Calculated properties

Calculations on Pd(100)/LaCuOSe(102) with r²SCAN+rVV10 yield a shortest distance across of 2.06 Å and an interface dipole of 1.38 eV.